Simulation summary

- tetragonal GaHg2AgSe4 [No. 121]: r²SCAN+rVV10 first-step gravimetric O2 capacity 2.7 %